r2SCAN predicts that Bi2MgHfO6 (No. 146) (remark: signs depend on the cell's orientation) has an ionic part of the EO coefficient r33 of 10.3 pm/V, an ionic part of the EO coefficient r13 of 9.51 pm/V, an ionic part of the EO coefficient r51 of 9.29 pm/V, an ionic part of the EO coefficient r22 of 5.82 pm/V, an ionic part of the EO coefficient r11 of 3.50 pm/V and an ionic part of the EO coefficient r41 of 3.09 pm/V.

r2SCAN predicts that Y2TaCo2 (No. 71) has a nearest-neighbour spacing d(Co–Co) of 2.35 angstrom, a shortest Ta–Co distance of 2.47 angstrom and a shortest Y–Co distance of 2.94 angstrom.

r2SCAN gives a-Ni60N22Si9W9 (remark: a learned potential made the glass; this method failed its lab check) a total thermal conductivity k (600 K) of 8.53 W/m·K.

r2SCAN gives Hf7TiO16 (P-1) (at 300 K) an intragrain lattice thermal conductivity along a for a grain size of 100 nm of 4.3 W/m·K, a lattice thermal conductivity along the b axis within a single 100 nm grain of 4.0 W/m·K and a lattice thermal conductivity κL of an individual 100 nm crystallite along the c axis of 3.8 W/m·K.